Computed values

BaSnO$_3$ (110) covered by ZnRh$_2$O$_4$ (110), lattice match 2
functional: r²SCAN+rVV10
work of separation: 3.06 J/m²
smallest cross-interface atomic separation: 1.89 Å
interface dipole: 0.874 eV

AlAuV [P4/nmm], (101) face, outermost layer Al, subsurface V
functional: r2SCAN
directionally averaged tensile surface stress: 1.6 N/m

NpHTeI [R3m]
functional: r²SCAN+rVV10
resistivity–mean free path product along the worst axis: 154 ×10⁻¹⁶ Ω m²
current spin polarization: 100 %

cadmium orthostannate [Pbam]
functional: r2SCAN
electron effective mass: 0.19 m_0
measured: Cd2SnO4 (phase not stated): electron mass 0.11 m_e (film, 4.7e+19 carriers per cm³, degenerate n-type, varies with carrier density)

AgCs$_5$Br$_4$ [I4/mmm]
functional: HSE06
calculated E$_g$^dir: 1.93 eV
calculated band gap with SOC: 1.93 eV

Ti$_2$CSi [P6$_3$/mmc], ε$_{biax}$ = +0.5% in the (0001) plane
functional: r2SCAN
lowest zone-center optical phonon frequency (negative if imaginary): 120.5 cm-1

CaZnBr2 [R-3m]
functional: GW (G₀W₀@HSE06)
calculated band gap: 4.51 eV

PtFe$_8$Nb$_3$ [P3m1]
functional: r2SCAN
calculated band gap with SOC: 0.00 eV

AuIrZr$_6$ [I4/mmm]
functional: r2SCAN
resistivity–mean free path product along the worst axis: 21.8 ×10⁻¹⁶ Ω m²

ZnMgSeTe [R3m]
functional: HSE06
calculated minimum direct energy gap: 2.478 eV

V$_2$O$_3$F [Cmcm], T/K = 300
functional: r²SCAN+U
median mean free path of heat carriers: 41 nm
median v$_g$ (heat carriers): 3.9 km/s
median phonon lifetime (heat-carrying modes): 9.6 ps

Zn$_2$K$_2$Si$_8$O$_{19}$ [C2]
functional: r2SCAN
E$_{hull}$: 0.0 meV atom⁻¹
cohesive energy E$_c$: 5.88 eV atom⁻¹
density: 2.94 g/cm^3

dipotassium sodium hexafluoroaluminate [Fm$\bar{3}$m], holes
functional: HSE06 + SOC
remark: The holes are so heavy that they may hop rather than move in bands, which the calculation assumes
Seebeck coefficient at room temperature and a carrier concentration of 1e+18 cm⁻³: 826 uV/K
Seebeck coefficient at room temperature and a carrier concentration of 1e+19 cm⁻³: 628 uV/K
Seebeck coefficient at room temperature and a carrier concentration of 1e+20 cm⁻³: 430 uV/K
Seebeck coefficient at room temperature and a carrier concentration of 1e+21 cm⁻³: 233 uV/K

ZnRh$_2$Nb [I4/mmm]
functional: r2SCAN
enthalpy of formation: -0.60 eV atom⁻¹

cobalt metagermanate [C2/c], (001) face, d$_{slab}$ = 9.9 Å
functional: r2SCAN
E$_{surf}$: 1.25 J/m²

CrCo6Ga5 [P-3m1]
functional: r2SCAN
largest atom-resolved magnetic moment: 2.07 μ_B
μ_0M_s: 0.00 T
modulus of the electron spin polarization P(E$_F$): 0.00 %
E(lowest non-FM order) − E(FM): -5 meV per magnetic atom

Ge6SiO8 [F-43m]
functional: HSE06
calculated band gap: 3.41 eV

CoRh$_8$ [I4/mmm]
functional: PET-OMat-S (machine-learned potential)
lowest zone-center optical phonon frequency (negative if imaginary): 131.7 cm-1

Pt$_3$Ca$_2$ [Cmce]
functional: r2SCAN
enthalpy of formation: -1.00 eV atom⁻¹

Ga$_3$Ni$_2$Ca$_2$ [C2/m], (100) face, d$_{slab}$ = 4.5 Å
functional: r2SCAN
average DOS within approximately ±0.2 eV of the Fermi level: 0.647 states/eV per atom

Pd$_2$Hf [Cmcm]
functional: r2SCAN
enthalpy of formation: -0.81 eV atom⁻¹

AgI3O9Pd [P-1]
functional: r2SCAN
bulk modulus: 27 GPa

IrNa$_4$O$_5$ [P$\bar{1}$]
functional: r2SCAN
Ir–O nearest-neighbor distance: 1.89 Å
Na–O nearest-neighbor distance: 2.26 Å

SnDyCsBr$_6$ [P312]
functional: r²SCAN+rVV10 shifted to the HSE06 gap
remark: 4f levels left out
direct absorption onset at α = 1 μm⁻¹: 4.19 eV
calculated blueshift of the absorption onset from the bandgap: 0.01 eV
direct absorption onset at α = 10 μm⁻¹: 4.28 eV
absorption coefficient at 589 nm from direct transitions: 0.00 per μm
limiting efficiency of a 0.5-micrometre-thick solar cell based on the direct absorption spectrum: 0.0 %

C6H8NNaO5 [Ima2]
functional: r²SCAN+rVV10 shifted to the HSE06 gap
n$_∞$: 1.80
high-frequency dielectric constant: 3.24
refractive index at a wavelength of 589 nm: 1.96
long-wavelength birefringence: 0.696
double refraction for 589 nm light: 1.027
direct absorption onset at α = 1 μm⁻¹: 2.88 eV

CoRu$_4$V$_5$ [P4/mmm], -2.25% biaxial strain parallel to (001), zero out-of-plane strain
functional: PBEsol
net magnetic moment μ: 0.16 μB per atom

ScHf2Ni2 [P4/mbm]
functional: r2SCAN
lightness in the CIE L*a*b* color space: 79
a* value: 0.00
CIELAB b*: 8
CIELAB chroma: 8

ZnNi$_2$La [R$\bar{3}$m]
functional: r2SCAN
volume: 18.0 Å³/atom

Rb2CaSe2 [Ibam]
functional: r²SCAN+rVV10
E$_{hull}$: 77 meV atom⁻¹
cohesive energy E$_c$: 3.47 eV atom⁻¹
density: 3.25 g/cm^3

Ge$_2$Se$_3$ [R$\bar{3}$m]
functional: r²SCAN+rVV10
bulk modulus: 40 GPa

MgTiB$_2$O$_6$ [R$\bar{3}$], temperature: 300
functional: Boltzmann equation in r²SCAN+U
directionally averaged κ$_L$ at room temperature (BTE, r2SCAN+U): 13.63 W/m·K
lattice thermal conductivity along the least conductive direction at room temperature (BTE, r2SCAN+U): 10.20 W/m·K
κ$_{lat}$ anisotropy ratio (max/min) at room temperature from BTE calculations using r2SCAN with a Hubbard U correction: 1.51
average frequency-normalised phonon broadening at room temperature from r2SCAN+U Boltzmann transport calculations: 0.95 %
κ$_C$/(κ$_P$ + κ$_C$) at room temperature (r2SCAN+U phonon BTE): 2.48 %

Ta$_3$Te$_5$ [C2/m]
functional: r²SCAN+rVV10
density: 9.27 g/cm^3
decomposition energy (negative if stable): 14 meV atom⁻¹
cohesive energy E$_c$: 5.10 eV atom⁻¹
density of states at the Fermi energy: 0.38 per eV per atom